Computed values

| formula | symmetry | functional | remark | result |
|---|---|---|---|---|
| Al(NO<sub>3</sub>)(SeO<sub>4</sub>)·7H<sub>2</sub>O | P-1 | r²SCAN+rVV10 | - | calculated minimum direct band gap 4.41 eV |
| K<sub>2</sub>Fe<sub>2</sub>SeS<sub>3</sub> | P1 | HSE06 | - | calculated minimum direct band gap 2.47 eV |
| Na3CrSiO4(CO3) | P21/m | HSE06 | - | calculated minimum direct band gap 4.98 eV |
| K4PdP2S8 | P-1 | HSE06 | - | calculated minimum direct band gap 2.82 eV; calculated fundamental gap including spin–orbit effects 2.82 eV |
| RbIn<sub>2</sub>TiBr<sub>6</sub> | P-1 | HSE06 | - | calculated minimum direct band gap 2.45 eV |
| Sr6ScAl(BO3)6 | R-3 | r²SCANh | - | calculated minimum direct band gap 6.50 eV; theoretical density 4.21 g/cc; E<sub>hull</sub> (compound itself excluded from the hull) -16 meV atom⁻¹ |
| Np<sub>2</sub>O<sub>5</sub>Cl<sub>4</sub> | P-1 | HSE06 | - | calculated minimum direct band gap 2.27 eV; calculated fundamental gap including spin–orbit effects 1.76 eV; calculated minimum vertical band gap in the presence of SOC 1.76 eV |
| Sr<sub>2</sub>AgBi | Fm-3m | HSE06 | - | calculated minimum direct band gap 0.06 eV; calculated fundamental gap including spin–orbit effects 0.00 eV |
| K<sub>2</sub>MoOS<sub>3</sub> | Pnma | HSE06 | - | calculated minimum direct band gap 2.45 eV; calculated fundamental gap including spin–orbit effects 2.44 eV |
| PbHoInBr<sub>6</sub> | P-31c | r²SCAN+rVV10 | 4f levels left out | calculated minimum direct band gap 3.33 eV |
| TmGaF<sub>6</sub> | Fm-3m | HSE06 | 4f levels left out | calculated minimum direct band gap 8.95 eV; calculated fundamental gap including spin–orbit effects 8.94 eV |
| Bi(AsF<sub>6</sub>)F<sub>2</sub> | P2<sub>1</sub>/m | HSE06 | - | calculated minimum direct band gap 6.28 eV; calculated fundamental gap including spin–orbit effects 5.66 eV; calculated minimum vertical band gap in the presence of SOC 5.79 eV |